Computed values

PBEsol predicts that TaVN2 (P31m) has a conventional cell volume (Z = 3) of 122.2 Å³. r²SCAN predicts that TaNb2N3 (P63/mmc) has a volume of the conventional unit cell of 127.6 Å³, a number of atoms in the cell of 12 and a volume per atom of 10.63 Å³.